First-principles data

r2SCAN run on tungstenite (WS2) (P63/mmc), Cl–Nb defect pair (ClS–NbW) finished: E_b for Cl_S (q = +1) + Nb_W (q = -1) -> (Cl_S-Nb_W) (q = 0) (positive if bound) = 0.78 eV
r2SCAN run on NiSc6N4 (I4/mmm), (0 0 1) surface plane, without spin polarization finished: γ_surf = 1.3 J/m^2